## Sr3CaN2Cl2 (space group Cm)
optB86b-vdW results
formation enthalpy: -1.69 eV atom⁻¹

## monoclinic Sr₅BaO₆ (space group C2/m)
hybrid DFT (HSE06) results
high-frequency dielectric constant: 3.43
refraction index: 1.85
birefringence: 0.001
below-gap reflectance: 0.089
electronic polarizability α_e: 22.9 Å³ per formula unit

## orthorhombic Al₂Ba₃F₁₂ (space group Pnnm), H at an interstitial site (Hᵢ)
r2SCAN with HSE06 band edges results
(−1/+1) transition level above the valence band: 6.15 eV
(−1/+1) transition level below the conduction band: 3.07 eV

## trigonal RhLiRb₂Br₆ (space group P3̄m1)
r2SCAN+rVV10 results
electric field gradient V_zz at Rb: 2.11 ×10²¹ V/m²
Rb-site field-gradient asymmetry parameter: 0.00
Rb quadrupolar coupling magnitude: 6.82 MHz
highest nuclear quadrupole resonance frequency of rubidium: 3.41 MHz
electric field gradient V_zz at Li: 0.022 ×10²¹ V/m²
Li-site field-gradient asymmetry parameter: 0.00

## calciolangbeinite-C (K₂Ca₂S₃O₁₂)
DFT (r2SCAN) results
Bader partial charge averaged over K sites: 0.91 e
Bader partial charge averaged over Ca sites: 1.69 e
Bader partial charge averaged over S sites: 4.10 e
Bader partial charge averaged over O sites: -1.46 e

## cubic PdFe₄Zr (space group F4̄3m)
DFT (r2SCAN) results
unscreened plasma energy of the conduction electrons: 3.06 eV
lowest plasmon excitation energy: 14.69 eV
localised surface plasmon Q factor (−ε_1/ε_2) for 633 nm light: 0.19
solar absorptance of an opaque sample: 38 %
fraction of daylight transmitted by a 10-nm-thick film: 19 %
absorptive part ε_2 of the interband dielectric function averaged from 800 to 2500 nm: 50

## hexagonal Zn₆Au₄Ca (space group P6̄m2)
DFT (r2SCAN) results
formation enthalpy: -0.36 eV atom⁻¹

## triclinic C₆H₆CdN₁₀O₂S (space group P1̄), (102) facet, terminated by N over C₂H₂N
r2SCAN+rVV10 results
height of occupied surface states above the valence-band maximum (VBM): 0.24 eV
empty surface state depth below E_C: 0.86 eV
direction-averaged surface stress (tensile positive): 0.2 N/m

## SrCaFeSnO6 (space group F-43m)
r2SCAN+U results
volume: 12.2 Å3/atom

## MgCdZn2S4 (space group I-42m), +2.25% biaxial strain in the (001) plane
hybrid DFT (HSE06) results
volume: 22.3 Å3/atom

## tetragonal Rh₂OsTa (space group P4/mmm)
HISS results
remark: doubtful: differences from other cells or methods may come from unequal k-meshes, smearings or other settings
lowest q = 0 optical phonon frequency ν_opt (minus sign if imaginary): 137.6 1/cm

## orthorhombic Co₅Nb (space group Cmmm), spin-restricted
DFT (PBEsol) results
computed VBM–CBM gap: 0.00 eV

## monoclinic ordered SrMg₀.₅Zn₀.₅Cu₃ (space group C2/m)
DFT (r2SCAN) results
interband contribution to ε_2 at 3 eV: 5.9
interband contribution to ε_2 at 5 eV: 3.7

## cubic Hf₃MgN₄ (space group Pm3̄m), start: PBEsol
G₀W₀@PBEsol results
electron lifetime at 2 eV (G0W0 on PBEsol): 9.1 fs
electron λ_inel (2 eV, G₀W₀ on PBEsol): 6.7 nm
τ_h at 2 eV (G₀W₀, PBEsol starting point): 7.7 fs
hole λ_inel (2 eV, G₀W₀ on PBEsol): 5.9 nm
electron λ_inel (5 eV, G₀W₀ on PBEsol): 1.5 nm

## rhombohedral AlB₃N₃As (space group R3m)
DFT (PBEsol) results
lowest q = 0 optical phonon frequency ν_opt (minus sign if imaginary): 103.9 1/cm

## cubic HfSr₄P₄ (space group P4̄3n)
r2SCAN+rVV10 results
hafnium 5d occupation number per atom: 3.1
phosphorus 3p occupation number per atom: 4.6
centre of gravity of the occupied P 3p states with respect to the top of the valence band: -1.08 eV

## monoclinic Nb₂HfMgN₄ (space group P2/m)
DFT (r2SCAN) results
single-crystal elastic constant C44: 182 GPa
single-crystal elastic constant C55: 186 GPa
single-crystal elastic constant C66: 146 GPa
single-crystal elastic constant C15: -64.8 GPa
single-crystal elastic constant C25: 53.6 GPa
single-crystal elastic constant C35: 3.3 GPa

## ferroelectric orthorhombic HfO₂, N-for-O substitution (NO), Wyckoff site 4a, x = 0.13, y = 0.43, z = 0.36
r2SCAN with HSE06 band edges results
remark: further charges may be stable
E_ZPL (electron capture, initial charge 0): 3.78 eV
Franck–Condon shift for electron capture at charge 0: 1.27 eV
average phonon energy for electron capture in charge state 0: 50 meV
lower bound on the Huang–Rhys factor S for electron capture in charge state 0: 25.1
emission peak energy for radiative electron capture in charge state 0: 2.52 eV

## tetragonal Sc₂GeSe₄ (space group I4₁/amd), Al-for-Ge substitution (AlGe), 1 in every 4 substituted
DFT (r2SCAN) results
computed largest spacing between adjacent energy levels near the Fermi level: 0.616 eV
computed energy gap between occupied and unoccupied states: 0.000 eV

## rhombohedral InAg₂Ba₄ (space group R3̄m)
DFT (r2SCAN) results
electric field gradient V_zz at Ag: -0.48 ×10²¹ V/m²
Ag-site field-gradient asymmetry parameter: 0.00
electric field gradient V_zz at In: 1.94 ×10²¹ V/m²
In-site field-gradient asymmetry parameter: 0.00
In quadrupolar coupling magnitude: 36.3 MHz
highest nuclear quadrupole resonance frequency of indium: 6.05 MHz

## In5GaSe6 (space group Cm), +2% biaxial strain in the (001) plane
rev-vdW-DF2 results
volume: 29.7 Å3/atom

## hexagonal CmPt₂Sn (space group P6₃/mmc)
DFT (r2SCAN) results
Cm 6d PDOS per atom integrated over occupied states: 2.2
band center ε_6d − E_F of occupied Cm states: -3.13 eV
Cm 5f PDOS per atom integrated over occupied states: 7.1
band center ε_5f − E_F of occupied Cm states: -3.20 eV
platinum 5d occupation number per atom: 9.0
occupied Pt 5d band center relative to the Fermi level: -3.40 eV

## Li2Ba2BiAs (space group P-6m2)
DFT (PBEsol) results
volume: 29.2 Å3/atom

## monoclinic ordered NbReS₃.₅Te₀.₅ (space group Pm)
r2SCAN+D3(BJ) results
remark: doubtful: two programs disagree under rVV10
m_e*: 1.28 m_e

## YSeF (space group P21/m), holes
r2SCAN + SOC results
peak thermoelectric power factor per relaxation time at 300 K: 3.9 ×10¹⁰ W/(m K² s)
peak thermoelectric power factor per relaxation time at 600 K: 7.9 ×10¹⁰ W/(m K² s)
peak thermoelectric power factor per relaxation time at 900 K: 12 ×10¹⁰ W/(m K² s)

## cubic YB₁₂ (111)/hexagonal SrAgP (101̄0)
r2SCAN+rVV10 results
minimum interfacial distance: 2.23 angstrom

## MgFeRhIr (space group F-43m)
DFT (r2SCAN) results
site-projected magnetic moment of Fe: 3.41 μB
site-projected magnetic moment of Rh: 0.55 μB
site-projected magnetic moment of Ir: 0.51 μB

## monoclinic TaLaCa₂O₆ (space group C2/m)
r2SCAN shifted to the HSE06 gap results
refractive index n (λ → ∞): 1.97
high-frequency dielectric constant: 3.90
real part of the complex refractive index at 589 nm: 2.01
zero-frequency electronic birefringence Δn(0): 0.030
Δn at 589 nm: 0.033
Abbe number: 35

## orthorhombic ordered Ga₀.₅Al₀.₅Sb₀.₇₅As₀.₂₅ (space group Pmm2)
PET-OMat-S (machine-learned potential) results
lowest q = 0 optical phonon frequency ν_opt (minus sign if imaginary): 51.04 1/cm

## Sr2PtGaN (space group P21/m)
DFT (r2SCAN) results
d_NN(Ga–N): 1.87 angstrom
d_NN(Pt–Ga): 2.41 angstrom
d_NN(Sr–N): 2.51 angstrom

## tetragonal Zr₃Ba₄O₁₀ (space group I4/mmm), Dy-for-Ba substitution (DyBa), lattice site 4e (0, 0, 0.3), growth environment where the defect forms most readily
r2SCAN with HSE06 band edges results
remark: further charges may be stable
ΔE_f(q = +1) with the Fermi energy at the VBM: -2.66 eV
ΔE_f(q = 0) with the Fermi energy at the VBM: 2.02 eV

## orthorhombic PbPt₂Ac (space group Pmma)
DFT (r2SCAN) results
hyperbolic bandwidth: 0.00 eV
absorptive part ε_2 of the interband dielectric function averaged from 800 to 2500 nm: 32